Computed values

Crystal & Space group & Theory & Result \\
\hline
SrCa2WN4 & Pbca & r²SCAN & per-atom electron population of the occupied W(5d) states 3.6; occupied W 5d band center relative to the valence band maximum -3.14 eV; per-atom electron population of the occupied N(2p) states 4.4; occupied N 2p band center relative to the valence band maximum -1.71 eV \\
Hf4C2BiS & P-6m2 & r²SCAN & per-atom electron population of the occupied Bi(6p) states 3.4; occupied Bi 6p band centre relative to EF -3.84 eV; per-atom electron population of the occupied S(3p) states 4.6; occupied S 3p band centre relative to EF -5.61 eV \\
Y4Pt3Ga & No. 25 & r²SCAN & per-atom electron population of the occupied Ga(4p) states 2.4; occupied Ga 4p band centre relative to EF -2.07 eV \\
Sr2Pd2Pb & C2/c & r²SCAN & per-atom electron population of the occupied Pd(4d) states 9.6; occupied Pd 4d band centre relative to EF -2.81 eV; per-atom electron population of the occupied Pb(6s) states 1.7; occupied Pb 6s band centre relative to EF -8.86 eV; per-atom electron population of the occupied Pb(6p) states 3.4; occupied Pb 6p band centre relative to EF -2.25 eV \\